Within evGW@r2SCAN, Zn3Be3Se5Te (P3m1, trigonal) is found to have a computed minimum direct band gap of 3.491 eV.
Within r²SCAN, Ba4Ti3O10 (barium titanium oxide) (I4/mmm, tetragonal) is found to have an E_form of -3.35 eV atom⁻¹.
Conduction electrons in ordered Ga0.5Al0.5P (P-4m2, tetragonal) was studied in r2SCAN with spin–orbit coupling, where its max. power factor/τ (T = 300 K) equals 13 ×10¹⁰ W/(m K² s), its max. power factor/τ (T = 600 K) equals 43 ×10¹⁰ W/(m K² s) and its max. power factor/τ (T = 900 K) equals 87 ×10¹⁰ W/(m K² s).
Within r2SCAN+rVV10, FrLaS2 (francium lanthanum sulfide) (R-3m, rhombohedral) is found to have an E_form of -2.15 eV atom⁻¹.
Br_{N} in Li6NBr3 (Ibca, orthorhombic) (site 8a at 0 0 0) was studied in r2SCAN with HSE06 band edges (remark: further charges may be stable), where its E_ZPL (hole capture, initial charge +1) equals 2.67 eV, its structural relaxation energy after a defect of charge +1 captures a hole equals 1.51 eV, its average phonon energy ⟨ħω⟩ for hole trapping at a defect of charge +1 equals 39 meV, its Huang–Rhys factor S (lower bound, hole capture, q = +1) equals 38.8, its classical barrier for nonradiative hole capture in charge state +1 equals 0.23 eV and its PL peak position for radiative hole capture by the +1 charge state equals 1.17 eV.
CrFeAs4 (chromium iron arsenide) (P2/m, monoclinic) was studied in r²SCAN, where its stiffness matrix element C11 equals 230 GPa, its stiffness matrix element C12 equals 74.0 GPa, its stiffness matrix element C13 equals 59.8 GPa, its stiffness matrix element C22 equals 159 GPa, its stiffness matrix element C23 equals 32.9 GPa and its stiffness matrix element C33 equals 265 GPa.
Within r²SCAN, Sc2MoAs2S2 (R3m, rhombohedral) is found to have a theoretical density of 4.55 g/cc, a formation energy with respect to competing phases of 120 meV/atom and a cohesion energy of 4.95 eV atom⁻¹.
Sr4CoO6 (strontium cobalt oxide) (R-3c, rhombohedral) was studied in r2SCAN+U, where its hole effective density of states (Nv) at 300 K equals 5e+19 cm⁻³, its spacing between the uppermost valence band and the next one of like spin equals 0.18 eV and its splitting between the highest spin-up and highest spin-down valence states equals 0.22 eV.
Within r²SCAN, Co_{Ni} in CuNiP (copper nickel phosphide) (F-43m, cubic) (1 in 8) is found to have an energy of substitution of 0.32 eV.
Ge2Mo2O7 (C2/m, monoclinic) was studied in r2SCAN+U, where its E_form equals -1.87 eV atom⁻¹.
Within HSE, BaMg2N2 (barium magnesium nitride) (I4/mmm, tetragonal) is found to have a computed lowest direct bandgap of 2.82 eV and a computed E_gap with SO coupling of 2.43 eV.
The (010) surface of BaMg3Ge2 (C2/m) (ending in BaMg3Ge2 over BaMg3Ge2) was studied in r²SCAN, where its mean of the two principal surface stresses (tension positive) equals 0.7 N/m.